Q: What does r2SCAN+D3(BJ) give for C38H22 [P21/c]?
A: The minimum distance from C to its nearest neighbors is 1.081 angstrom and the maximum first-shell bond length around carbon is 1.431 angstrom.